Calculated properties

| Crystal | Symmetry | Case | Functional | Remark | Result |
|---|---|---|---|---|---|
| zinc-blende gallium monoarsenide | - | Sn_Ga–H_i complex | hybrid DFT (HSE06) | - | metastable ε(+1/+2) − Ev 0.79 eV; metastable Ec − ε(+1/+2) 0.56 eV; metastable ε(0/+1) − Ev 0.08 eV; metastable Ec − ε(0/+1) 1.26 eV |
| anatase titanium(IV) oxide | - | N_O–N_O complex | DFT (r2SCAN) | N_O–N_O(+8) has rearranged away from the named sites; N_O–N_O(+8) may not be converged; a level of N_O–N_O may be missing | metastable ε(+7/+8) − Ev 0.18 eV |
| c-diindium trioxide | - | C_O–Hf_In complex | DFT (r2SCAN) | - | metastable ε(+3/+4) − Ev 1.08 eV; metastable ε(0/+1) − Ev 1.49 eV |
| monoclinic hafnium(IV) oxide | No. 14 | C_O–Sn_Hf complex | DFT (r2SCAN) | - | metastable ε(-2/-1) − Ev 2.30 eV |
| wurtzite gallium mononitride | No. 186 | C_Ga–P_N complex | DFT (r2SCAN) | C_Ga–P_N can rearrange into a lower defect | metastable ε(+3/+4) − Ev -0.54 eV; metastable ε(+2/+3) − Ev -0.04 eV |
| zinc-blende InP | F-43m | O on P's site next to S on P's site | DFT (r2SCAN) | - | metastable ε(+1/+2) − Ev 0.60 eV |
| sphalerite (zinc monosulfide) | - | Na_Zn–Na_Zn complex | hybrid DFT (HSE06) | - | metastable ε(-1/0) − Ev 1.27 eV; metastable Ec − ε(-1/0) 2.11 eV; metastable ε(-2/-1) − Ev 0.82 eV; metastable Ec − ε(-2/-1) 2.56 eV |
| alpha-aluminum(III) oxide | No. 167 | C_O–Si_Al complex | DFT (r2SCAN) | - | metastable ε(+3/+4) − Ev 0.60 eV; metastable ε(-2/-1) − Ev 7.07 eV; metastable ε(-3/-2) − Ev 6.55 eV |
| disilicon dinitride oxide (Si2N2O) | No. 36 | C_N–H_i complex | hybrid DFT (HSE06) | C_N–H_i(-2) is lower with its parts further apart | metastable ε(-2/-1) − Ev 4.05 eV; metastable Ec − ε(-2/-1) 2.56 eV |
| zirconium(IV) silicate (ZrSiO4) | No. 141 | F_O–Vac_Si complex | hybrid DFT (HSE06) | F_O–v_Si can rearrange into a lower defect | metastable ε(-1/0) − Ev 2.92 eV; metastable Ec − ε(-1/0) 3.53 eV; metastable ε(-2/-1) − Ev 2.52 eV; metastable Ec − ε(-2/-1) 3.93 eV; metastable ε(-3/-2) − Ev 2.52 eV; metastable Ec − ε(-3/-2) 3.93 eV |
| cubic Y2O3 | Ia-3 | Y vacancy | hybrid DFT (HSE06) | - | metastable ε(-1/0) − Ev 2.05 eV; metastable Ec − ε(-1/0) 3.61 eV; metastable ε(-2/-1) − Ev 1.75 eV; metastable Ec − ε(-2/-1) 3.91 eV; metastable ε(-3/-2) − Ev 1.57 eV; metastable Ec − ε(-3/-2) 4.08 eV |
| alpha-quartz germanium(IV) oxide | - | Al_Ge–Al_Ge complex | DFT (r2SCAN) | the host may rearrange around Al_Ge–Al_Ge(+1); a lower state of Al_Ge–Al_Ge(+1) may be missing; the host may rearrange around Al_Ge–Al_Ge(0) | metastable ε(0/+1) − Ev 0.38 eV |